Simulation summary

| crystal | space group | system | theory | average electron effective mass [m₀] |
|---|---|---|---|---|
| Zr4Au4Al3Ga | P-43m | - | r2SCAN | 0.42 |
| Ag2IF·H2O | P21 | - | r2SCAN+rVV10 | 0.27 |
| Mo4S5Se2Te | Pm | sheet, 1 layer | LDA | 0.59 |
| tetragonal AuCl₂Cs₃ | I4/mmm, tetragonal | - | r2SCAN+rVV10 | 0.45 |